Crystal & Space group & Functional & Remark & p-type limit of E_F − E_V [eV] & n-type doping limit (E_CBM − E_F) [eV] \\
\hline
MgSe2O5 & Pbcn & r2SCAN with HSE06 band edges & - & 0.73 & 1.47 \\
zircon-type CaCrO4 & - & r2SCAN with HSE06 band edges & only lower bounds & 1.16 & -1.19 \\